r2SCAN+rVV10 run on NaTa₂S₄ (P3̄m1, No. 164) finished: volume of the unit cell (Z = 1) = 128.0 Å³
PET-MAD-S 1.6 (machine-learned potential) run on Ag₄CdHgSn₂S₄Se₄ (P1, No. 1) finished: unit-cell volume = 419.8 Å³, number of atoms in the cell = 16
r²SCAN run on Co₃NiGa₄ (P4/mmm, No. 123) finished: volume of the unit cell = 94.08 Å³, number of atoms in the cell = 8
HSE06 run on In₄AlAs₅ (I4̄m2, No. 119) finished: unit-cell volume = 545.4 Å³, number of atoms in the cell = 20
r²SCAN run on Ni₃Ge₂ (R3̄m, No. 166) finished: cell volume V (hexagonal axes, Z = 6) = 388.6 Å³
r²SCAN run on Ca₂Ir₂Zn₃ (C2/m, No. 12) finished: cell volume V (Z = 2) = 270.8 Å³
PBEsol run on Ca6HfS8 (Fm-3m) finished: unit-cell volume = 1396 Å³, number of formula units Z = 4, volume per atom = 23.27 Å³
PBEsol run on In₃GaO₆ (R32, No. 155) finished: unit cell volume (hexagonal axes) = 718.5 Å³, number of formula units Z = 6